Simulation summary

formula & space group & functional & result \\
\hline
Y3Mg2Pd2CuAl & Amm2, No. 38 & DFT-r2SCAN & energy above the convex hull 5 meV atom⁻¹; atomization energy per atom 4.11 eV atom⁻¹; N(EF) 0.66 per eV per atom; Sommerfeld parameter γ from the bare DOS at EF 14.04 mJ/(mol K²); volumetric mass density 5.47 g/cm³ \\
Y2HfCo2 & Immm, No. 71 & DFT-r2SCAN & energy above the convex hull 142 meV atom⁻¹; atomization energy per atom 4.88 eV atom⁻¹; N(EF) 0.80 per eV per atom; Sommerfeld parameter γ from the bare DOS at EF 9.40 mJ/(mol K²); volumetric mass density 7.71 g/cm³; spin-orbit-corrected formation energy per atom -0.076 eV atom⁻¹ \\
MgPd2Bi & Fm-3m, No. 225 & DFT-r2SCAN & energy above the convex hull 57 meV atom⁻¹; atomization energy per atom 3.50 eV atom⁻¹; N(EF) 0.33 per eV per atom; Sommerfeld parameter γ from the bare DOS at EF 3.12 mJ/(mol K²); volumetric mass density 10.11 g/cm³; spin-orbit-corrected formation energy per atom -0.396 eV atom⁻¹ \\
NaCu4As2 & R-3m & DFT-r2SCAN & energy above the convex hull 2 meV atom⁻¹; atomization energy per atom 3.39 eV atom⁻¹; N(EF) 0.28 per eV per atom; Sommerfeld parameter γ from the bare DOS at EF 4.62 mJ/(mol K²); volumetric mass density 6.26 g/cm³ \\
Ta5VRu6 & Immm, No. 71 & DFT-r2SCAN & energy above the convex hull 28 meV atom⁻¹; atomization energy per atom 7.24 eV atom⁻¹; N(EF) 0.60 per eV per atom; Sommerfeld parameter γ from the bare DOS at EF 16.8 mJ/(mol K²); volumetric mass density 13.97 g/cm³; spin-orbit-corrected formation energy per atom -0.398 eV atom⁻¹ \\
Ta2VW & Fm-3m, No. 225 & DFT-r2SCAN & energy above the convex hull 52 meV atom⁻¹; atomization energy per atom 7.21 eV atom⁻¹; N(EF) 0.72 per eV per atom; Sommerfeld parameter γ from the bare DOS at EF 6.76 mJ/(mol K²); volumetric mass density 14.92 g/cm³; spin-orbit-corrected formation energy per atom -0.073 eV atom⁻¹ \\
LaNiZn3 & Cmcm, No. 63 & DFT-r2SCAN & energy above the convex hull 50 meV atom⁻¹; atomization energy per atom 2.93 eV atom⁻¹; N(EF) 0.56 per eV per atom; Sommerfeld parameter γ from the bare DOS at EF 6.60 mJ/(mol K²); volumetric mass density 7.20 g/cm³ \\
La2IrPdCu & P4/nmm, No. 129 & DFT-r2SCAN & energy above the convex hull 88 meV atom⁻¹; atomization energy per atom 5.20 eV atom⁻¹; N(EF) 0.35 per eV per atom; Sommerfeld parameter γ from the bare DOS at EF 4.15 mJ/(mol K²); volumetric mass density 9.15 g/cm³; spin-orbit-corrected formation energy per atom -0.574 eV atom⁻¹ \\
Yb2PdGe6 & Cmce, No. 64 & DFT-r2SCAN & energy above the convex hull 3 meV atom⁻¹; atomization energy per atom 4.02 eV atom⁻¹; N(EF) 0.61 per eV per atom; Sommerfeld parameter γ from the bare DOS at EF 12.96 mJ/(mol K²); volumetric mass density 8.20 g/cm³; spin-orbit-corrected formation energy per atom -0.534 eV atom⁻¹ \\
Y3ScSb2 & Ibam & r²SCAN+rVV10 & energy above the convex hull 13 meV atom⁻¹; atomization energy per atom 4.80 eV atom⁻¹; N(EF) 0.63 per eV per atom; Sommerfeld parameter γ from the bare DOS at EF 8.94 mJ/(mol K²); volumetric mass density 5.75 g/cm³; spin-orbit-corrected formation energy per atom -0.998 eV atom⁻¹ \\
Ca3Pt2Zn2As4 & P-3m1, No. 164 & DFT-r2SCAN & energy above the convex hull 30 meV atom⁻¹; atomization energy per atom 3.89 eV atom⁻¹; N(EF) 0.30 per eV per atom; Sommerfeld parameter γ from the bare DOS at EF 7.8 mJ/(mol K²); volumetric mass density 6.68 g/cm³; spin-orbit-corrected formation energy per atom -0.962 eV atom⁻¹ \\
Mg4MnPt5 & P4/mmm & DFT-r2SCAN & energy above the convex hull 10 meV atom⁻¹; atomization energy per atom 4.72 eV atom⁻¹; N(EF) 0.22 per eV per atom; Sommerfeld parameter γ from the bare DOS at EF 5.1 mJ/(mol K²); volumetric mass density 12.21 g/cm³; spin-orbit-corrected formation energy per atom -0.835 eV atom⁻¹ \\